HSE06 run on Cd2ScGe [P4/mmm, no. 123] finished: lowest zone-centre optic mode frequency (negative when imaginary) = 71.47 cm⁻¹
PBEsol run on SrO4 [C2/c] finished: lowest zone-centre optic mode frequency (negative when imaginary) = 67.04 cm⁻¹
PBEsol run on Zr2Si [I4/mcm], +1.6% biaxial strain in the (001) plane, other dimensions held finished: lowest zone-centre optic mode frequency (negative when imaginary) = 141.7 cm⁻¹
r2SCAN run on Ag2LaYSe4 [P2/m], on the lattice of Na2LaYSe4 finished: lowest zone-centre optic mode frequency (negative when imaginary) = -32.02 cm⁻¹, average high-frequency dielectric constant = 7.305, direction-averaged n(0) = 2.703
PET-MAD-S 1.6 (machine-learned potential) run on Ta2Ir [I4/mmm, no. 139] finished: lowest zone-centre optic mode frequency (negative when imaginary) = 108.1 cm⁻¹
HSEsol run on ZrNbTa2Ge2 [P4mm] finished: lowest zone-centre optic mode frequency (negative when imaginary) = 84.37 cm⁻¹
r2SCAN run on LiCd2GaS4 [I-42m], +1.5% biaxial strain in the (001) plane finished: lowest zone-centre optic mode frequency (negative when imaginary) = 67.06 cm⁻¹
HSE06 run on GaVO4 [P2/c, no. 13] finished: lowest zone-centre optic mode frequency (negative when imaginary) = 97.46 cm⁻¹